Simulation summary

Task: estimate the r2SCAN result for ZrPbS3 [Pnma].
Answer: E above hull 0.0 meV per atom, cohesive energy 4.83 eV per atom, ρ 5.32 g cm⁻³ and ΔE_f with SOC -1.313 eV per atom

Task: estimate the r2SCAN result for CrZr5 [P4/mmm].
Answer: volume 22 Å³/atom